Calculated properties

[DFT (r2SCAN)] WRu2Ir in Ama2: bare Drude plasma energy = 4.73 eV, lowest bare plasma energy over all polarisations = 4.50 eV, absorptance averaged over the solar spectrum in the opaque limit = 37 %, fraction of daylight transmitted by a 10-nm-thick film = 9 %, spectral extent of optical hyperbolicity = 0.00 eV, average imaginary part of the interband relative permittivity (800–2500 nm) = 47
[r2SCAN with HSE06 band edges] pyrochlore Hf2La2O7 in Fd-3m, #227, interstitial O (O_i) (remark: further charges may be stable): (0/1+) thermodynamic transition level above the valence band edge = 1.01 eV, (0/1+) thermodynamic transition level below the conduction band edge = 4.97 eV, (2-/0) thermodynamic transition level above the valence band edge = 1.50 eV, (2-/0) thermodynamic transition level below the conduction band edge = 4.48 eV
[PBEsol+DMFT at 600 K, paramagnetic] strontium gadolinium copper oxide Sr2GdCu3O7 in Pmmm, #47: DMFT mass enhancement 1/Z = 2.35, DMFT Sommerfeld coefficient Cel/T per formula unit = 16.5 mJ/(mol K²), largest instantaneous local magnetic moment along one axis from DMFT = 0.89 μB, maximum persistent local moment μ_loc (one Cartesian component, paramagnetic DMFT) = 0.34 μB, PM-phase electronic gap within DMFT = 0.0 eV
[DFT (r2SCAN)] Zr-Rh-Ga compound ZrRhGa5 in P4/mmm, #123: 450 nm reflectance = 51 %, 550 nm reflectance = 51 %, 633 nm reflectance = 53 %, 650 nm reflectance = 52 %
[DFT (r2SCAN)] HfNi2Zn in P63/mmc: bare Drude plasma energy = 4.76 eV, lowest bare plasma energy over all polarisations = 4.57 eV, lowest plasmon energy ħω_pl = 14.53 eV, −ε′/ε″ (633 nm) = 0.29, absorptance averaged over the solar spectrum in the opaque limit = 40 %, fraction of daylight transmitted by a 10-nm-thick film = 32 %
[DFT (r2SCAN)] Hf6PtTe2 in P-62m: volume per atom = 21.1 A^3/atom
[DFT (r2SCAN)] Sc-Pt-Au compound Sc2Pt5Au in Pbam, #55: lightness in the CIE L*a*b* color space = 84, a* (CIELAB colour) = 0.00, b* = -3, colour coordinate C* (CIELAB) = 3
[DFT (PBEsol)] cubic BaO3Ti in Pm-3m, #221: orientationally averaged electronic relative permittivity εr,∞ = 6.727, orientationally averaged refractive index in the long-wavelength limit = 2.594, optical birefringence (extraordinary minus ordinary) = 0.000; vs expt.: refractive index = 2.4 (cubic perovskite, single crystal); BaO3Ti (P4mm): electronic permittivity = 5.76 (approximate, square of visible refractive index 2.4), size of the birefringence = 0.07 (single crystal)
[r2SCAN+U] K2U3TaO12 in C2/m: K-site Vzz = -0.50 ×10²¹ V/m², (Vxx − Vyy)/Vzz at the K site = 0.56, absolute value of the nuclear quadrupole coupling constant of potassium = 0.726 MHz, highest nuclear quadrupole resonance frequency of potassium = 0.382 MHz, Ta-site Vzz = -6.73 ×10²¹ V/m², (Vxx − Vyy)/Vzz at the Ta site = 0.52
[DFT (r2SCAN)] C3O9Y2 (111) in I213, #199, terminated by 3 O over 3 O and YC3O3, from the bulk band edges: surface electron affinity = 2.01 eV
[r2SCAN+rVV10 with HSE06 band edges] BiTaO4 (010) (Pnna)/BiO2 (100) (C2/c): valence band lineup (BiTaO4 measured from BiO2) = 0.14 eV, conduction band lineup (BiTaO4 measured from BiO2) = 2.05 eV
[r2SCAN with HSE06 band edges] O9Si3SnSr in P-6c2, #188, N on the O site (NO), on the crystallographic 6k site with (x, y, z) = (0.42, 0.29, 0.25) (remark: further charges may be stable): unpaired electron count at charge 0 = 1, unpaired electron count at charge -1 = 0.00
[DFT (r2SCAN)] Y-Mg-Ir compound YMgIr4 in F-43m, #216, Ir-193 Mossbauer data: Ir Mössbauer isomer shift with respect to iridium metal = 1.03 mm/s
[DFT (r2SCAN)] Ge13P3Si16 in P1, #1: heat of formation = 0.06 eV/atom
[r2SCAN+rVV10] rhombohedral BiI3 in R-3, #148, electron self-trapping: EST = 0.33 eV, energy level below the conduction band minimum = 1.02 eV, lattice deformation energy = 0.69 eV, hopping energy barrier E_hop = 0.09 eV
[hybrid DFT (HSE06)] NiO3Te in Pnma, #62 (remark: with a line 81% as strong at 583 cm⁻¹): strongest IR-active phonon frequency from the HSE06 hybrid functional = 620 cm-1